We ran r²SCAN+rVV10 on La₂AlSb₄ in P4̄m2, No. 115 and found that its work of adhesion to Mg(0001) (r2SCAN+rVV10) is 1.03 J/m2 and its ratio of work of adhesion to work of cohesion for the interface with Mg(0001) (DFT, r2SCAN+rVV10) is 0.724.